First-principles data

formula, space group, functional, quasiparticle renormalization factor Z at the VBM, renormalisation factor Z at the conduction-band minimum
Cu6TaVS8, P-4m2, GW (G₀W₀@r²SCAN), 0.71, 0.70